Compound; Space group; Case; Theory; Isomer shift against CaSnO3 or SnO2 (Sn) [mm/s]; Quadrupole splitting (Sn) [mm/s]; Field gradient Vzz (Sn) [×10²¹ V/m²]; Field gradient's asymmetry (Sn)
Hf3Pt12Sn; P4/mmm; 119Sn Mössbauer parameters; r2SCAN meta-GGA; 1.45; -0.21; 2.52; 0.00